First-principles data

LaGa₂Al₄ (Cmmm) by DFT (r2SCAN) -> energy above the hull (EAH) 75 meV per atom, atomization energy per atom 3.74 eV per atom, electronic DOS g(E_F) 0.49 per eV per atom, band-structure Sommerfeld coefficient γ_band 8.12 mJ/(mol K²), ρ 4.78 g/cc
Ca₂Ir₃Al₉ (C2/c) by DFT (r2SCAN) -> energy above the hull (EAH) 0.0 meV per atom, atomization energy per atom 4.94 eV per atom, electronic DOS g(E_F) 0.34 per eV per atom, band-structure Sommerfeld coefficient γ_band 11.1 mJ/(mol K²), ρ 6.33 g/cc, heat of formation with spin-orbit effects included -0.797 eV per atom
ThNbC₂ (R3̄m) by PET-MAD, harmonic, on a structure that the potential relaxed and DFT didn't -> ω_upper/ω_lower of the lowest phonon gap (MLIP, 1 if none) 1.5, vibrational zero-point energy calculated with a machine learning force field 55.7 meV per atom, vibrational entropy at 298 K from a machine-learning potential 94.8 J/(mol K)
CoPt₃Se₈ (R3̄m) by r2SCAN+rVV10 -> energy above the hull (EAH) 40 meV per atom, atomization energy per atom 4.13 eV per atom, electronic DOS g(E_F) 0.29 per eV per atom, band-structure Sommerfeld coefficient γ_band 8.3 mJ/(mol K²), ρ 8.29 g/cc, heat of formation with spin-orbit effects included -0.380 eV per atom